According to OFR2, a (100)-oriented surface of Ag4Zn5 (I4/mmm) (slab thickness = 16.5 Å) has a density of states within about 0.2 eV of the Fermi energy of 0.308 states/eV per atom.